DFT results

At the HSEsol level, Ta3Mo (P4/mmm) shows a unit cell volume (4 atoms) of 67.58 Å³ and a volume per atom of 16.89 Å³.

According to PET-MAD-S 1.6 (machine-learned potential), half-Heusler TaIrGe has a unit cell volume of 215.5 Å³ and a number of atoms in the cell of 12.

According to r²SCAN, In6GaP5As2 (I4mm, No. 107) has a unit cell volume (Z = 2) of 592.9 Å³.

According to r²SCAN, Hf5Ti2B2 (Pmma) has a unit cell volume of 310.7 Å³, a number of formula units Z of 2 and a volume per atom of 17.26 Å³.

At the HSE level, VWO5 (Amm2, No. 38) shows a unit cell volume (Z = 2) of 174.3 Å³.

According to PET-MAD-S 1.6+D3(BJ) (machine-learned potential), RbAgB2F8 (Amm2, No. 38) has a unit cell volume (24 atoms) of 366.3 Å³.

At the r²SCAN level, Nb36MnSi23 (Pmm2) shows a unit cell volume of 954.0 Å³ and a number of atoms in the cell of 60.

At the SevenNet-l3i5 (machine-learned potential) level, TaAs (P63/mmc) shows a unit cell volume of 70.23 Å³ and a number of formula units Z of 2.

According to GGA-PBE, Zr6FeAl2 (P-62m, No. 189) has a unit cell volume (9 atoms) of 181.7 Å³.

According to GGA-PBEsol, TiSiC2 (P63mc, No. 186) has a unit cell volume of 92.45 Å³ and a number of atoms in the cell of 8.

At the MACE-MPA-0 (machine-learned potential) level, monoclinic dicopper tin trisulfide shows a unit cell volume (24 atoms) of 488.5 Å³.

At the r²SCAN level, LaPd2Al4Si (P4/nmm, No. 129) shows a unit cell volume (Z = 2) of 296.2 Å³.

According to GGA-PBEsol, WCo2Ni (I4/mmm, No. 139) has a unit cell volume (Z = 2) of 90.60 Å³ and a volume per atom of 11.33 Å³.

At the r²SCAN level, LaHgBi2 (P4/nmm) shows a unit cell volume (8 atoms) of 239.1 Å³.

According to MACE-MPA-0 (machine-learned potential), Ru2Ni (C2/m, No. 12) has a unit cell volume (12 atoms) of 155.6 Å³.

At the r²SCAN level, Sr2Mg6IrPt (Fm-3m, No. 225) shows a unit cell volume of 1047 Å³ and a number of atoms in the cell of 40.